Calculations on Ta2Nb5Ir (I4/mmm) with r²SCAN yield a C11 of 312 GPa, a C12 of 175 GPa, a C13 of 151 GPa, a C33 of 313 GPa, a C44 of 74.0 GPa and a C66 of 98.9 GPa.

With r²SCAN, we obtain for GaTi₆As₂ (P6̄2m, no. 189) a C11 of 257 GPa, a C12 of 99.2 GPa, a C13 of 94.3 GPa, a C33 of 190 GPa and a C44 of 87.2 GPa.

With r2SCAN+rVV10, we obtain for Y8PdTe4Se3 (R-3m) a C11 of 117 GPa, a C12 of 37.4 GPa, a C13 of 50.3 GPa, a C33 of 105 GPa, a C44 of 52.7 GPa and a C14 of -21.4 GPa.

Calculations on orthorhombic InAgS₂ with r²SCAN yield a C11 of 77.2 GPa, a C12 of 49.7 GPa, a C13 of 44.0 GPa, a C22 of 77.0 GPa, a C23 of 44.7 GPa and a C33 of 92.7 GPa.

With r2SCAN+rVV10, we obtain for TiGeSe₃ (Pnma, no. 62) a C11 of 36.5 GPa, a C12 of 20.5 GPa, a C13 of 16.6 GPa, a C22 of 104 GPa, a C23 of 14.9 GPa and a C33 of 30.9 GPa.

Calculations on CoFeNb₆ (Pm3̄, no. 200) with r²SCAN yield a C11 of 343 GPa, a C12 of 97.5 GPa and a C44 of 56.7 GPa.

Calculations on VF₄ (Pmna, no. 53) with r2SCAN+U+rVV10 yield a C44 of 10.9 GPa, a C55 of 75.0 GPa and a C66 of 4.2 GPa.

With r²SCAN, we obtain for ZnAu₄Ti (C2/m, no. 12) a C11 of 227 GPa, a C12 of 145 GPa, a C13 of 123 GPa, a C22 of 160 GPa, a C23 of 133 GPa and a C33 of 173 GPa.